Computed values

orthorhombic Mo12CoSi3 in No. 47; r²SCAN; energy above hull: 25 meV/atom; cohesive energy: 5.61 eV/atom; states at Fermi level: 0.52 per eV per atom; unenhanced Sommerfeld coefficient: 19.7 mJ/(mol K²); density: 9.23 g/cm³
tetragonal NbFeNi2 in No. 139; PBEsol+DMFT; electronic heat capacity coefficient γ: 36.608 mJ/(mol K²)